DFT results

compound  symmetry  theory  remark  result
SrMgGe  Pnma  DFT-PBEsol  -  volume of the unit cell 301.8 Å³; number of atoms in the cell 12; volume per atom 25.15 Å³
calcite-type ferric borate  -  DFT-r2SCAN  not the ground state  unit-cell volume (hexagonal axes, Z = 6) 271.2 Å³